First-principles data

We ran r2SCAN on MgCdSi2As4 (I-4) and found that its vibrational entropy at 50 K is 29.6 J/(mol K), its vibrational entropy at 100 K is 84.0 J/(mol K), its vibrational entropy at 200 K is 176.8 J/(mol K), its vibrational entropy at 298 K is 244.8 J/(mol K), its vibrational entropy at 600 K is 376.8 J/(mol K) and its vibrational entropy at 1000 K is 476.8 J/(mol K).
We ran r2SCAN+U on Ca2FeNbO6 (P2_1/c) and found that its vibrational entropy at 50 K is 7 J/(mol K), its vibrational entropy at 100 K is 40 J/(mol K), its vibrational entropy at 200 K is 122 J/(mol K), its vibrational entropy at 298 K is 193 J/(mol K), its vibrational entropy at 600 K is 346 J/(mol K) and its vibrational entropy at 1000 K is 468 J/(mol K).
We ran r2SCAN on CuPdO2 (Pmna) and found that its vibrational entropy at 50 K is 5.2 J/(mol K), its vibrational entropy at 100 K is 20.4 J/(mol K), its vibrational entropy at 200 K is 52.4 J/(mol K), its vibrational entropy at 298 K is 80.0 J/(mol K), its vibrational entropy at 600 K is 140.4 J/(mol K) and its vibrational entropy at 1000 K is 188.8 J/(mol K).
We ran r2SCAN on LiSr3NbO6 (R-3c) and found that its vibrational entropy at 50 K is 21 J/(mol K), its vibrational entropy at 100 K is 78 J/(mol K), its vibrational entropy at 200 K is 187 J/(mol K), its vibrational entropy at 298 K is 272 J/(mol K), its vibrational entropy at 600 K is 444 J/(mol K) and its vibrational entropy at 1000 K is 580 J/(mol K).
We ran r2SCAN+U on Mg2NiO3 (C2/m) and found that its vibrational entropy at 50 K is 1.2 J/(mol K), its vibrational entropy at 100 K is 11.4 J/(mol K), its vibrational entropy at 200 K is 50.4 J/(mol K), its vibrational entropy at 298 K is 90.6 J/(mol K), its vibrational entropy at 600 K is 180.0 J/(mol K) and its vibrational entropy at 1000 K is 253.2 J/(mol K).
When Sr3GaRhO6 (R-3c) is calculated with r2SCAN, the vibrational entropy at 50 K is 14 J/(mol K), the vibrational entropy at 100 K is 64 J/(mol K), the vibrational entropy at 200 K is 166 J/(mol K), the vibrational entropy at 298 K is 249 J/(mol K), the vibrational entropy at 600 K is 420 J/(mol K) and the vibrational entropy at 1000 K is 557 J/(mol K).
When SrMgO2 (Pnma) is calculated with r2SCAN, the vibrational entropy at 50 K is 4.4 J/(mol K), the vibrational entropy at 100 K is 19.2 J/(mol K), the vibrational entropy at 200 K is 54.0 J/(mol K), the vibrational entropy at 298 K is 83.2 J/(mol K), the vibrational entropy at 600 K is 145.2 J/(mol K) and the vibrational entropy at 1000 K is 194.4 J/(mol K).
When ZnNiSnO4 (Imma) is calculated with r2SCAN+U, the vibrational entropy at 50 K is 6.3 J/(mol K), the vibrational entropy at 100 K is 28.7 J/(mol K), the vibrational entropy at 200 K is 81.9 J/(mol K), the vibrational entropy at 298 K is 130.2 J/(mol K), the vibrational entropy at 600 K is 235.9 J/(mol K) and the vibrational entropy at 1000 K is 321.3 J/(mol K).